DFT results

compound & symmetry & system & method & remark & result \\
\hline
trigonal Ti$_2$Co$_4$Ga$_3$ & P$\bar{3}$m1, trigonal & - & r²SCAN & - & plasma frequency 2.41 eV; rms Fermi velocity 2.86 ×10⁵ m/s; resistivity times mean free path 28.2 ×10⁻¹⁶ Ω m²; lowest plasma frequency 2.25 eV; highest plasma frequency 2.48 eV; resistivity times mean free path along best axis 27.6 ×10⁻¹⁶ Ω m² \\
monoclinic Zr$_3$Mo$_2$Co$_2$Si$_2$ & P2$_1$, monoclinic & - & r²SCAN & the magnetic order is undecided & net moment 0.00 μB per atom \\
rhombohedral RbTbSeS & R3m, rhombohedral & - & r2SCAN+rVV10 shifted to the HSE06 gap & 4f levels left out & onset of direct absorption at 1 per μm 3.57 eV; calculated onset above band gap 0.75 eV; onset of direct absorption at 10 per μm 3.69 eV; direct absorption at 589 nm 0.00 per μm; efficiency of an ideal solar cell 0.5 μm thick by direct absorption 0.7 % \\
Eu3FeO6 & Cmc21 & - & r2SCAN+U & - & electron mass (along c) 15 m_e \\
Sr(001) on Ti2N(101) (anti-rutile structure) & - & - & r2SCAN+rVV10 & - & work of separation 1.57 J/m²; work of adhesion (at most twice the metal's surface energy) 0.837 J/m²; contact angle 0 degrees; spacing 1.95 Å \\
Tl2PuO2Cl4 & C2/m & - & r2SCAN+rVV10 & - & energy above hull 76 meV/atom; cohesive energy 3.99 eV/atom; density 6.20 g/cm³; formation energy with spin-orbit coupling -1.825 eV/atom \\
tetragonal Ru$_2$TaSn & I4/mmm, tetragonal & - & r²SCAN & - & states at the Fermi level per eV per atom of its element (Ru 4d) 0.41; states at the Fermi level per eV per atom of its element (Ta 5d) 0.31; states at the Fermi level per eV per atom of its element (Sn 5s) 0.021; states at the Fermi level per eV per atom of its element (Sn 5p) 0.12 \\
tetragonal MgInVO$_4$ & P4$_1$22, tetragonal & at 300 K & r2SCAN+U & - & median free path (heat carriers) 120 nm; median speed (heat carriers) 3.5 km/s; median lifetime (heat carriers) 29 ps \\
cubic TbHg(110) contact to kesterite CZTS(100) & - & - & r2SCAN+rVV10 with HSE06 band edges & this method failed a lab check: a barrier's change between two metals on one substrate; 4f levels left out & electron barrier 0.32 eV; hole barrier 1.01 eV \\
alpha-MgSO$_4$ & - & Mg-site vacancy & r2SCAN with HSE06 band edges & further charges may be stable & zero phonon line (electron capture at charge -1) 4.99 eV; relaxation energy (electron capture at charge -1) 1.61 eV; mean phonon energy (electron capture at charge -1) 107 meV; lower bound on the Huang Rhys factor (electron capture at charge -1) 15.0; classical barrier to nonradiative capture (electron capture at charge -1) 1.77 eV; emission peak if radiative (electron capture at charge -1) 3.38 eV \\
orthorhombic V$_5$Fe$_6$Al & Immm, orthorhombic & - & r²SCAN & - & resistivity times mean free path along worst axis 16.5 ×10⁻¹⁶ Ω m²; spin polarisation of current 36 % \\
tetragonal V$_2$CoOs & P4/mmm, tetragonal & - & r²SCAN & - & largest atomic moment 1.61 μB; magnetisation 0.00 T; size of the spin polarisation at Fermi level 0.00 %; lead of parallel spins over the best other order -11 meV per magnetic atom \\
double perovskite Ca$_2$CrMoO$_6$ & - & - & r2SCAN+U & - & mean spins with what they induce (Cr) 3 μB; mean spins with what they induce (Mo) 1 μB \\
YScPd & Pnma & - & r²SCAN & - & plasma energy (a) 1.8 eV; plasma energy (b) 2.7 eV; plasma energy (c) 2.0 eV \\
TlPaCl6 & C2/m & - & r2SCAN+rVV10 & - & energy above hull 0.0 meV/atom; cohesive energy 4.10 eV/atom; density 4.45 g/cm³; formation energy with spin-orbit coupling -1.949 eV/atom \\
tetragonal MgHg$_2$CdS$_4$ & I$\bar{4}$2m, tetragonal & - & r2SCAN+rVV10 & - & net moment 0.00 μB per atom \\